monoclinic V₂U₅K₆O₂₃ in P2₁/c; HSE06; computed minimum direct band gap 3.78 eV; computed Eg (with SOC) 3.41 eV
orthorhombic Ga₄Pt₂ZrHf in Amm2, at 4 GPa; r2SCAN; a-axis lattice constant 6.341 Å; b 4.205 Å; unit-cell parameter c 9.765 Å; density 11.97 g/cm^3; ⟨dNN⟩ 2.576 Å; shortest Zr–X distance (X in the first shell) 2.797 Å
tetragonal SnRh₂Ho in I4/mmm, (301) facet; r2SCAN; surface energy σ 1.41 J/m^2
orthorhombic SnAuSb₂ in Cmmm, (100) facet, 5.9 Å film; HSE06; WF 3.56 eV
orthorhombic SnMgSr₂O₅ in Cmc2₁; r2SCAN; na 1.947; refractive index nb (E ∥ b) 1.919; n (E ∥ c) 1.844
Mg4Pt3Ag in R-3m; r2SCAN; electronic density of states N(EF) with SO coupling 0.33 per eV per atom
orthorhombic BiIn₂ in Cmcm; r²SCAN+rVV10; electron occupation of the 5s subshell per indium atom 1.3; DOS-weighted average of E − EF over occupied In 5s states -4.88 eV; electron occupation of the 5p subshell per indium atom 1.7; electron occupation of the 6s subshell per bismuth atom 1.7; DOS-weighted average of E − EF over occupied Bi 6s states -10.73 eV; electron occupation of the 6p subshell per bismuth atom 3.1
orthorhombic InTmBa₂Se₅ in Cmc2₁; r²SCAN+rVV10; m*_DOS (electrons) 0.28 m₀; NC (300 K) 3.7e+18 cm⁻³; splitting between the lowest and second-lowest conduction bands 0.51 eV; effective mass (holes) 1.1 m₀; density-of-states mass md* for holes 1.3 m₀; effective DOS Nv (T = 300 K) 3.9e+19 cm⁻³
tetragonal Hf₄Si₄TeS₃ in I4mm; PET-OMat-S (machine-learned potential) (remark: doubtful: it relaxed to a cell whose proportions differ from the given one's by over 8%); transverse wave speed cT in a polycrystalline solid 2.659 km s⁻¹; elastic-constant Debye temperature TD 323.9 K
monoclinic AgMnSe₂O₈ in C2/m; r²SCAN+SOC; orbital moment per Mn atom for M ∥ [0 1 −0.07] -0.019 μB
cubic OsSe₂ in Pa3̄; HSE06; a-axis lattice constant 5.939 Å [observed: a = 5.93 Å (C2 (pyrite type))]
CuPN2 in I-42d, (102) surface, ending in N over Cu2P2N2; r2SCAN; mean tensile surface stress (τ11 + τ22)/2 0.9 N/m